DFT results

CdSnSBr2 (space group Cmcm, no. 63)
functional: r2SCAN+rVV10
cadmium electric field gradient (Vzz): -10.1 ×10²¹ V/m²
ηQ(Cd): 0.03
tin electric field gradient (Vzz): 16.1 ×10²¹ V/m²
ηQ(Sn): 0.60
sulfur electric field gradient (Vzz): 1.28 ×10²¹ V/m²
ηQ(S): 0.35

SrFeZr2N4 (space group Cmcm)
functional: r2SCAN
strontium electric field gradient (Vzz): -4.80 ×10²¹ V/m²
ηQ(Sr): 0.08
unsigned quadrupole coupling constant (QCC) of Sr: 35.4 MHz
highest zero-field quadrupole resonance frequency of the Sr nuclei: 5.90 MHz
iron electric field gradient (Vzz): 4.40 ×10²¹ V/m²
ηQ(Fe): 0.54

TiTa2W3 (space group P4/mmm, no. 123)
functional: r2SCAN
titanium electric field gradient (Vzz): 0.39 ×10²¹ V/m²
ηQ(Ti): 0.00
unsigned quadrupole coupling constant (QCC) of Ti: 2.31 MHz
highest zero-field quadrupole resonance frequency of the Ti nuclei: 0.495 MHz
tantalum electric field gradient (Vzz): -1.02 ×10²¹ V/m²
ηQ(Ta): 0.00

CaPbMgCl6 (space group P-31c)
functional: r2SCAN+rVV10
magnesium electric field gradient (Vzz): -0.013 ×10²¹ V/m²
ηQ(Mg): 0.00
unsigned quadrupole coupling constant (QCC) of Mg: 0.060 MHz
highest zero-field quadrupole resonance frequency of the Mg nuclei: 0.018 MHz
chlorine electric field gradient (Vzz): 6.40 ×10²¹ V/m²
ηQ(Cl): 0.97

Pd2Pt8Cu (space group C2/m, no. 12)
functional: r2SCAN
palladium electric field gradient (Vzz): 1.40 ×10²¹ V/m²
unsigned quadrupole coupling constant (QCC) of Pd: 22.3 MHz
highest zero-field quadrupole resonance frequency of the Pd nuclei: 6.10 MHz
copper electric field gradient (Vzz): 1.43 ×10²¹ V/m²
ηQ(Cu): 0.88

Au2Sb (space group Cmcm, no. 63)
functional: r2SCAN
antimony electric field gradient (Vzz): -7.00 ×10²¹ V/m²
ηQ(Sb): 0.38
unsigned quadrupole coupling constant (QCC) of Sb: 91.9 MHz
highest zero-field quadrupole resonance frequency of the Sb nuclei: 26.8 MHz

MoMnAlC (space group P-3m1)
functional: r2SCAN
molybdenum electric field gradient (Vzz): 2.18 ×10²¹ V/m²
ηQ(Mo): 0.00
unsigned quadrupole coupling constant (QCC) of Mo: 1.16 MHz
highest zero-field quadrupole resonance frequency of the Mo nuclei: 0.348 MHz
manganese electric field gradient (Vzz): -0.06 ×10²¹ V/m²
ηQ(Mn): 0.00

BaMnSe3 (space group P21/m, no. 11)
functional: r2SCAN+rVV10
barium electric field gradient (Vzz): 4.79 ×10²¹ V/m²
ηQ(Ba): 0.89
unsigned quadrupole coupling constant (QCC) of Ba: 27.3 MHz
highest zero-field quadrupole resonance frequency of the Ba nuclei: 15.4 MHz
manganese electric field gradient (Vzz): -1.05 ×10²¹ V/m²
ηQ(Mn): 0.16

Mg2Rh5CuSi2 (space group P4/mbm)
functional: r2SCAN
magnesium electric field gradient (Vzz): -0.73 ×10²¹ V/m²
ηQ(Mg): 0.77
unsigned quadrupole coupling constant (QCC) of Mg: 3.51 MHz
highest zero-field quadrupole resonance frequency of the Mg nuclei: 0.966 MHz
copper electric field gradient (Vzz): 0.38 ×10²¹ V/m²
ηQ(Cu): 0.00

MnTaO4 (space group P-1, no. 2)
functional: r2SCAN+U
manganese electric field gradient (Vzz): -3.05 ×10²¹ V/m²
ηQ(Mn): 0.41
unsigned quadrupole coupling constant (QCC) of Mn: 24.3 MHz
highest zero-field quadrupole resonance frequency of the Mn nuclei: 7.08 MHz
tantalum electric field gradient (Vzz): 18.7 ×10²¹ V/m²
ηQ(Ta): 0.47

GaSiTe4 (space group I-4, no. 82)
functional: r2SCAN+rVV10
tellurium electric field gradient (Vzz): -34.6 ×10²¹ V/m²
ηQ(Te): 0.94

ZrAu6In (space group Pmm2, no. 25)
functional: r2SCAN
zirconium electric field gradient (Vzz): 1.42 ×10²¹ V/m²
ηQ(Zr): 0.88
unsigned quadrupole coupling constant (QCC) of Zr: 6.06 MHz
highest zero-field quadrupole resonance frequency of the Zr nuclei: 1.63 MHz
indium electric field gradient (Vzz): -0.55 ×10²¹ V/m²
ηQ(In): 0.35

Pt2FeAl (space group Pmmn, no. 59)
functional: r2SCAN
iron electric field gradient (Vzz): -0.29 ×10²¹ V/m²
aluminum electric field gradient (Vzz): -0.24 ×10²¹ V/m²
ηQ(Al): 0.62
unsigned quadrupole coupling constant (QCC) of Al: 0.842 MHz
highest zero-field quadrupole resonance frequency of the Al nuclei: 0.237 MHz

Ba4CaZr5O15 (space group Cmmm, no. 65)
functional: r2SCAN
calcium electric field gradient (Vzz): -0.67 ×10²¹ V/m²
ηQ(Ca): 0.58
unsigned quadrupole coupling constant (QCC) of Ca: 0.662 MHz
highest zero-field quadrupole resonance frequency of the Ca nuclei: 0.137 MHz

Ba2Ca4Ni (space group I4/mmm, no. 139)
functional: r2SCAN
nickel electric field gradient (Vzz): 1.14 ×10²¹ V/m²
ηQ(Ni): 0.00
unsigned quadrupole coupling constant (QCC) of Ni: 4.48 MHz
highest zero-field quadrupole resonance frequency of the Ni nuclei: 2.24 MHz

Y3CrAl3Sn2 (space group P-62m)
functional: r2SCAN
yttrium electric field gradient (Vzz): -2.28 ×10²¹ V/m²
ηQ(Y): 0.67
chromium electric field gradient (Vzz): -2.43 ×10²¹ V/m²
ηQ(Cr): 0.00
unsigned quadrupole coupling constant (QCC) of Cr: 8.80 MHz
highest zero-field quadrupole resonance frequency of the Cr nuclei: 4.40 MHz

Li2In2Te3Se (space group C2)
functional: r2SCAN+rVV10
lithium electric field gradient (Vzz): -0.058 ×10²¹ V/m²
ηQ(Li): 0.44
unsigned quadrupole coupling constant (QCC) of Li: 0.056 MHz
highest zero-field quadrupole resonance frequency of the Li nuclei: 0.029 MHz
indium electric field gradient (Vzz): -1.15 ×10²¹ V/m²
ηQ(In): 0.32

Zr2Au3Al4 (space group Cmce)
functional: r2SCAN
zirconium electric field gradient (Vzz): 8.04 ×10²¹ V/m²
ηQ(Zr): 0.77
unsigned quadrupole coupling constant (QCC) of Zr: 34.2 MHz
highest zero-field quadrupole resonance frequency of the Zr nuclei: 9.40 MHz

CaAl4S7 (space group Pmn21, no. 31)
functional: r2SCAN
calcium electric field gradient (Vzz): -1.72 ×10²¹ V/m²
ηQ(Ca): 0.70
unsigned quadrupole coupling constant (QCC) of Ca: 1.70 MHz
highest zero-field quadrupole resonance frequency of the Ca nuclei: 0.345 MHz

KCu2H3P2O8F2 (space group C2/m)
functional: r2SCAN+U
potassium electric field gradient (Vzz): -2.12 ×10²¹ V/m²
ηQ(K): 0.61
unsigned quadrupole coupling constant (QCC) of K: 3.10 MHz
highest zero-field quadrupole resonance frequency of the K nuclei: 1.64 MHz
copper electric field gradient (Vzz): -20.9 ×10²¹ V/m²
ηQ(Cu): 0.21

CaAgZn (space group Pnma, no. 62)
functional: r2SCAN
calcium electric field gradient (Vzz): 0.45 ×10²¹ V/m²
ηQ(Ca): 0.09
unsigned quadrupole coupling constant (QCC) of Ca: 0.440 MHz
highest zero-field quadrupole resonance frequency of the Ca nuclei: 0.094 MHz
silver electric field gradient (Vzz): 4.13 ×10²¹ V/m²
ηQ(Ag): 0.22

Rb8O3I2 (space group C2/m)
functional: r2SCAN+rVV10
iodine electric field gradient (Vzz): -2.49 ×10²¹ V/m²
ηQ(I): 0.54
unsigned quadrupole coupling constant (QCC) of I: 41.4 MHz
highest zero-field quadrupole resonance frequency of the I nuclei: 11.8 MHz

Cs2ReClF6 (space group C2/m)
functional: r2SCAN
cesium electric field gradient (Vzz): -3.28 ×10²¹ V/m²
ηQ(Cs): 0.73
unsigned quadrupole coupling constant (QCC) of Cs: 0.272 MHz
highest zero-field quadrupole resonance frequency of the Cs nuclei: 0.055 MHz
rhenium electric field gradient (Vzz): -26.2 ×10²¹ V/m²
ηQ(Re): 0.06

Mn3CoRh12 (space group P4/mmm, no. 123)
functional: r2SCAN
cobalt electric field gradient (Vzz): 3.30 ×10²¹ V/m²
ηQ(Co): 0.00
unsigned quadrupole coupling constant (QCC) of Co: 33.5 MHz
highest zero-field quadrupole resonance frequency of the Co nuclei: 7.18 MHz